Calculated properties

Compound; Symmetry; System; expt.; Theory; Result
La(OH)3·H2O; Pmn21; -; -; r2SCAN+D4; density ρ 3.90 g cm⁻³
TaCsBr2Cl4; C2/c; -; -; r2SCAN+rVV10; "density ρ 4.27 g cm⁻³; decomposition energy ΔEd (compound minus competing phases) 5 meV/atom; cohesive energy 3.90 eV per atom"
Li2TiP2; I-42d; -; -; r2SCAN+rVV10; "density ρ 2.17 g cm⁻³; decomposition energy ΔEd (compound minus competing phases) 256 meV/atom; cohesive energy 3.77 eV per atom"
CdCl2; P6_3mc; -; "CdCl2 (R-3m): cohesive energy = 2.57 eV per atom (heats of formation); CdCl2 (hexagonal, R-3m): density = 4.05 g/cm³"; r2SCAN+rVV10; "density ρ 4.12 g cm⁻³; decomposition energy ΔEd (compound minus competing phases) -134 meV/atom; cohesive energy 2.75 eV per atom"
VNaCs2O4; Cmc2_1; -; -; PBE; "density ρ 3.83 g cm⁻³; decomposition energy ΔEd (compound minus competing phases) 23 meV/atom; cohesive energy 4.71 eV per atom"
CrB-type YSi; Cmcm; -; density = 4.515 g/cm³ (X-ray); PBE; "density ρ 4.48 g cm⁻³; decomposition energy ΔEd (compound minus competing phases) -86 meV/atom; cohesive energy 5.23 eV per atom; DOS(EF) 0.53 per eV per atom"
Pd3SrB; Pm-3m; no spin; -; r2SCAN; "density ρ 8.38 g cm⁻³; cohesive energy 4.52 eV per atom; DOS(EF) 0.77 per eV per atom"
BiGa2As; P-4m2; -; -; r2SCAN+rVV10; "density ρ 6.57 g cm⁻³; decomposition energy ΔEd (compound minus competing phases) 68 meV/atom; cohesive energy 3.07 eV per atom; DOS(EF) 0.01 per eV per atom"
Ti7N8; Fm-3m; -; -; PBE; "density ρ 4.96 g cm⁻³; decomposition energy ΔEd (compound minus competing phases) 10 meV/atom; cohesive energy 6.87 eV per atom; DOS(EF) 0.35 per eV per atom"
LiMgPdSn-type AlCoFeTi; -; -; -; PBEsol; density ρ 6.66 g cm⁻³
CaAs; P6_3/mmc; -; -; r2SCAN+rVV10; "density ρ 3.71 g cm⁻³; decomposition energy ΔEd (compound minus competing phases) 27 meV/atom; cohesive energy 3.90 eV per atom; DOS(EF) 0.23 per eV per atom"
Al3Mg2Ge4; P-3m1; -; -; r2SCAN; "density ρ 4.07 g cm⁻³; decomposition energy ΔEd (compound minus competing phases) 258 meV/atom; cohesive energy 3.18 eV per atom; DOS(EF) 0.32 per eV per atom"
CrKTe; P4/nmm; -; -; r2SCAN+rVV10; "density ρ 4.20 g cm⁻³; decomposition energy ΔEd (compound minus competing phases) 142 meV/atom; cohesive energy 3.01 eV per atom"
AgMgLi; I4mm; -; -; PBEsol; "density ρ 4.49 g cm⁻³; DOS(EF) 0.35 per eV per atom"
Ir3Te2Se6; R-3; -; -; PBEsol; "density ρ 9.40 g cm⁻³; DOS(EF) 0.40 per eV per atom"
Cu3Cs2O4; R-3m; -; -; r2SCAN; "density ρ 5.25 g cm⁻³; decomposition energy ΔEd (compound minus competing phases) 44 meV/atom; cohesive energy 3.70 eV per atom"
VTiRb2Cl6; P-3m1; -; -; r2SCAN+U; "density ρ 2.96 g cm⁻³; decomposition energy ΔEd (compound minus competing phases) 22 meV/atom"
V2ZrH4; I4_1/a; -; -; r2SCAN; "density ρ 5.64 g cm⁻³; cohesive energy 3.86 eV per atom; DOS(EF) 0.47 per eV per atom"
LiNaGeO3; C2; -; -; PBE; "density ρ 3.20 g cm⁻³; decomposition energy ΔEd (compound minus competing phases) 36 meV/atom; cohesive energy 4.47 eV per atom"
KW2P3; P63/mmc; -; -; PBE; "density ρ 7.65 g cm⁻³; decomposition energy ΔEd (compound minus competing phases) 64 meV/atom; cohesive energy 5.05 eV per atom; DOS(EF) 0.38 per eV per atom"
Ra2Tl2O5; Cc; -; -; PBE; "density ρ 8.70 g cm⁻³; cohesive energy 3.97 eV per atom"
MoTeI; F-43m; -; -; rev-vdW-DF2; "density ρ 7.23 g cm⁻³; decomposition energy ΔEd (compound minus competing phases) 85 meV/atom"
Al4MnTh2; Cmcm; -; -; r2SCAN; "density ρ 6.68 g cm⁻³; decomposition energy ΔEd (compound minus competing phases) 50 meV/atom; cohesive energy 4.61 eV per atom; DOS(EF) 0.44 per eV per atom"
YTlTe2; R-3m; -; density = 6.49 g/cm³ (α-NaFeO2 type, X-ray density); r2SCAN+rVV10; "density ρ 6.65 g cm⁻³; decomposition energy ΔEd (compound minus competing phases) -54 meV/atom; cohesive energy 4.15 eV per atom"